Computed values

crystal	symmetry	method	magnetic moment per atom [μ_B/atom]
Ti2Co4HgSn	R-3m, rhombohedral	r2SCAN	0.00
Ta2Mo2Fe3	P6/mmm, hexagonal	r2SCAN	0.00